Computed values

With r2SCAN, we obtain for TiNb₃₁N₃₂ (Pm3̄m, no. 221) a volume of the conventional unit cell of 684.2 Å³ and a number of formula units Z of 1.
Calculations on InYAl₂N₄ (P4̄2m, no. 111) with PBEsol yield a volume of the conventional unit cell (Z = 1) of 106.3 Å³.
With rev-vdW-DF2, we obtain for CrCoCl3Br3 (R3) a volume of the conventional unit cell (hexagonal axes) of 550.8 Å³, a number of atoms in the cell of 24 and a volume per atom of 22.95 Å³.
With HSE06, we obtain for BaMgO₂ (P3₁21, no. 152) a volume of the conventional unit cell (12 atoms) of 202.8 Å³.
Calculations on Zr₅Ti₃Co₂Ag₆ (I4mm, no. 107) with MACE-MPA-0 (machine-learned potential) yield a volume of the conventional unit cell of 578.1 Å³, a number of formula units Z of 2 and a volume per atom of 18.07 Å³.
Calculations on Y₂Sc₂InN₅ (C2, no. 5) with r2SCAN yield a volume of the conventional unit cell (40 atoms) of 520.4 Å³ and a volume per atom of 13.01 Å³.
With r2SCAN, we obtain for LiAuSb (P4̄3m, no. 215) a volume of the conventional unit cell (Z = 4) of 266.2 Å³ and a volume per atom of 22.18 Å³.
Calculations on WMo₃Se₈ (P6̄m2, no. 187) with HSE06+D3(BJ) yield a volume of the conventional unit cell of 226.2 Å³, a number of atoms in the cell of 12 and a volume per atom of 18.85 Å³.